First-principles data

hybrid DFT (HSE06) predicts that rhombohedral Li₃Nb₃MoRu₄Ge₄ (space group R3m, #160) has a calculated band gap Eg of 0.60 eV.
DFT-PBEsol gives SrIr2B2 (space group Fddd) (+1.5% biaxial strain in the (001) plane) a calculated band gap Eg of 0.00 eV.
hybrid DFT (HSE06) gives monoclinic CaFeSbO₅ (space group C2/c, #15) a calculated band gap Eg of 4.02 eV.
DFT (r2SCAN) predicts that Li3PuO4 (space group I4/mmm) (remark: doubtful) has a calculated band gap Eg of 0.00 eV.
hybrid DFT (HSE06) predicts that triclinic AgAu₃Hg₄S₄ (space group P1̄, #2) ((100) biaxial strain, ε∥ = +3%, ε⊥ = 0) has a calculated band gap Eg of 1.96 eV.
r2SCAN+rVV10 predicts that monoclinic SrPbO₂ (space group P2₁/m, #11) has a calculated band gap Eg of 2.52 eV.
evGW0@r2SCAN predicts that triclinic Sc₂Si₄O₁₁ (space group P1̄, #2) (under 1.5 GPa pressure) has a calculated band gap Eg of 7.57 eV.
hybrid DFT (HSE06) predicts that alpha-gallium sesquioxide has a calculated band gap Eg of 4.70 eV. In the lab, Ga2O3 (R-3c) shows a band gap of 5.1 eV (α, corundum).